DFT results

[DFT (PBEsol)] SrCaGaNbO6 in I-4: volume of the unit cell = 236.5 Å³, number of formula units Z = 2